DFT results

[DFT (r2SCAN)] NpCa2F8 (I4/mmm, no. 139): distance to the next valence band of its spin = 0.00 eV, distance to the valence top of the other spin = 2.56 eV
[DFT (r2SCAN)] lithium triniobate (P2_1/c, no. 14), at 300 K: frequency below which heat is carried in 100 nm grains (50%) = 66 cm-1, frequency below which heat is carried in 100 nm grains (90%) = 180 cm-1
[r²SCAN+rVV10] UZnKTe3 (P2_1/m, no. 11): band centre from the Fermi level (filled shells, U 5f) = -0.71 eV, electrons per atom (filled shells, Te 5s) = 1.8, band centre from the Fermi level (filled shells, Te 5s) = -11.82 eV, electrons per atom (filled shells, Te 5p) = 4.7, band centre from the Fermi level (filled shells, Te 5p) = -3.25 eV
[DFT (r2SCAN)] VBeLa3S7 (P6_3, no. 173), (10-10) surface plane, La termination above S, S and BeS: moment within spheres of topmost atoms (V) = 1.68 μB